DFT results

[r²SCAN] Sr2CoN2 (space group I4/mmm): bulk elastic modulus = 76 GPa
[r²SCAN] SrLa7Cr4Ru4O24 (space group Pm): bulk elastic modulus = 185 GPa
[r2SCAN+rVV10] Be₂Te₇Cl₆ (space group Pnnm, #58): bulk elastic modulus = 22 GPa
[r2SCAN+U+rVV10] MoBr₃ (molybdenum bromide) (space group P6₃/mcm, #193): bulk elastic modulus = 14 GPa
[r²SCAN] Ag₂Au₈Ge (silver gold germanide) (space group P4/mmm, #123): bulk elastic modulus = 126 GPa
[r²SCAN] CaSnF₄ (calcium tin fluoride) (space group P4/mmm, #123): bulk elastic modulus = 83 GPa
[r²SCAN] intermetallic Y₃Sc₂Al₃ (space group Immm, #71): bulk elastic modulus = 64 GPa
[r²SCAN] intermetallic LaCuAgZn₃ (space group P6̄m2, #187): bulk elastic modulus = 88 GPa
[r²SCAN] MoThTe₂O₉ (space group C2/c, #15): bulk elastic modulus = 54 GPa
[GGA-PBEsol] VRh8 (space group I4/mmm): bulk elastic modulus = 289 GPa
[r²SCAN] intermetallic MoCo₃Al₂ (space group P4/mmm, #123): bulk elastic modulus = 171 GPa
[r²SCAN] intermetallic MgCu₅Al₂ (space group P4/mmm, #123): bulk elastic modulus = 123 GPa
[GAM] CO₂ phase V: bulk elastic modulus = 154 GPa; vs experiment: bulk modulus 136 GPa (V (partially collapsed β-cristobalite), EOS fit to 8-65 GPa data, XRD equation of state)
[r²SCAN] intermetallic Fe₄AgAl₅ (space group P4/mmm, #123): bulk elastic modulus = 117 GPa
[r²SCAN] intermetallic La₂Ir₃CuAl₄ (space group P4̄m2, #115): bulk elastic modulus = 124 GPa
[r²SCAN] Sc3C2 (space group P3m1): bulk elastic modulus = 98 GPa
[r²SCAN] intermetallic Hf₂Pt₃Zn (space group P4mm, #99): bulk elastic modulus = 184 GPa
[r²SCAN] intermetallic Ca₃Cu₂Ga₉ (space group Immm, #71): bulk elastic modulus = 68 GPa
[MACE-MPA-0 (machine-learned potential)] intermetallic Nb₃Ru₆AlAg₂ (space group Immm, #71): bulk elastic modulus = 220 GPa
[GGA-PBEsol] intermetallic TaNb₂IrNi₂ (space group I4/mmm, #139): bulk elastic modulus = 232 GPa
[GGA-PBEsol] Zr₆CuP₂ (zirconium copper phosphide) (space group P6̄2m, #189): bulk elastic modulus = 137 GPa
[r2SCAN+U] Rb₂NaMnO₄ (rubidium sodium manganese oxide) (space group P2₁/m, #11): bulk elastic modulus = 35 GPa
[r²SCAN] Sr2SiTe2Se2 (space group P21/m): bulk elastic modulus = 31 GPa
[r²SCAN] MgCu₇Sb₈F₄₈ (space group Fm3̄m, #225): bulk elastic modulus = 67 GPa